First-principles data

crystal; space group; functional; elastic constant C11 [GPa]; elastic constant C12 [GPa]; elastic constant C13 [GPa]; elastic constant C33 [GPa]; elastic constant C44 [GPa]
Nb2InB; P63/mmc; r2SCAN; 267; 103; 93.4; 261; 108